At the r2SCAN+U level, Ba4Cu2Sc2O9 [Fmmm] shows a nearest-neighbour Cu–O distance of 1.82 Å, a nearest-neighbour Sc–O distance of 2.06 Å and a nearest-neighbour Ba–O distance of 2.68 Å. According to r2SCAN+rVV10, SrSnS2 [P4/mmm] has a DOS at the Fermi level (SOC included) of 0.001 per eV per atom. At the LDA level, SnO [Cmce] (remark: doubtful: it relaxed to a cell whose proportions differ from the given one's by over 8%) shows an electron effective mass m* of 0.23 m_e. According to r2SCAN, Cu3AgCl4 [I-42m] (-0.8% biaxial strain in the (001) plane) (remark: without LO-TO splitting) has an ω_max(Γ) of 244 1/cm. According to HSE06, Cu2HfTeSe2 [C2/m] has a calculated band gap of 0.84 eV. According to r2SCAN+SOC, Sr2PtCd [R3m] has a density of states within about 0.2 eV of the Fermi energy of 0.576 states/eV per atom. According to r2SCAN, V4AuC2As [P-6m2] has a cell volume per atom of 12.1 Å^3/atom. At the r2SCAN+rVV10 level, K4AgAt3 [Cmmm] shows a ΔE_hull of 83 meV/atom, a crystallographic density Dx of 4.12 g/cm^3 and a formation enthalpy with spin-orbit coupling of -0.947 eV per atom. At the HSE06 level, Ga substituting for B in V5BGe3 [P63/mcm] (1 in 4) shows a density of states within about 0.4 eV of the Fermi energy of 0.464 states/eV per atom. According to HSE06, Tl2RuF6 [C2/m] has a calculated band gap of 2.44 eV. At the r2SCAN level, Mg2AlGaAs2O2 [Pc] shows a formation enthalpy of -1.52 eV per atom. According to r2SCAN+rVV10, cubic Bi4Si3O12(110) on t-HfO2(100) has a separation work of 1.32 J m-2, a shortest distance across the interface of 2.09 Å and an interface dipole of 0.133 eV. At the r2SCAN level, InAl2PAs2 [I-4m2] shows a lowest zone-centre optic mode frequency (negative when imaginary) of 69.99 1/cm, a directionally averaged lattice thermal conductivity κL at room temperature of 22.36 W m-1 K-1, a κ_lat ⊥ c at room temperature of 26.11 W m-1 K-1 and an isotopically pure lattice thermal conductivity κ_pure at room temperature, averaged over x, y and z of 22.41 W m-1 K-1. At the HSE06 level, Ba2CrO4 [P21/m] shows a magnitude of the largest Cr magnetic moment within atomic spheres of 1.51 μ_B. According to r2SCAN+rVV10, MAX-phase Ti2GaN(0001) on cubic Cu3Au(111) has a separation work of 4.17 J m-2, a shortest distance across the interface of 2.51 Å and a work function of Ti2GaN minus that of Cu3Au of -0.11 eV. At the r2SCAN+U level, Ba2PtNpO6 [C2/m] shows a mean atoms-in-molecules (AIM) charge on Ba of 1.60 e, a mean atoms-in-molecules (AIM) charge on Pt of 0.89 e, a mean atoms-in-molecules (AIM) charge on Np of 2.75 e and a mean atoms-in-molecules (AIM) charge on O of -1.14 e. According to r2SCAN+rVV10, C18H13Br3N2O [P-1] has a ΔE_hull of 307 meV/atom, an E_coh per atom of 5.04 eV per atom and a crystallographic density Dx of 2.02 g/cm^3. According to r2SCAN, LiAc(CO3)2 [C2/c] has a Pugh ratio (K/G) of 2.58, a longitudinal wave velocity of 5.32 km/s, a sound velocity vT (shear mode) of 2.69 km/s, an average elastic wave velocity vm of 3.02 km/s, a Debye temperature of 392 K and a minimum lattice thermal conductivity of 1.1 W m-1 K-1. According to r2SCAN, Mn5P4 [I4/m] has a main component Vzz of the EFG tensor at P of -1.88 ×10²¹ V/m² and a P-site field-gradient asymmetry parameter of 0.47. According to r2SCAN+rVV10, Ag3BiSe3 [R-3] has a Pugh ratio (K/G) of 2.18, a longitudinal wave velocity of 2.83 km/s, a sound velocity vT (shear mode) of 1.51 km/s, an average elastic wave velocity vm of 1.68 km/s, a Debye temperature of 174 K and a minimum lattice thermal conductivity of 0.39 W m-1 K-1. According to HSE06, BaSnTeO6 [P312] has a calculated band gap of 4.61 eV. At the r2SCAN level, Sc3RhO [Cmcm] shows a cell volume per atom of 16.1 Å^3/atom. At the r2SCAN level, La2ZrS5 [Pnma] shows an average phonon frequency of the La atoms of 111 1/cm, an average phonon frequency of the Zr atoms of 164 1/cm and an average phonon frequency of the S atoms of 231 1/cm. According to PBE0, Ca7MgF16 [Fm-3m] has a cell volume per atom of 13.1 Å^3/atom.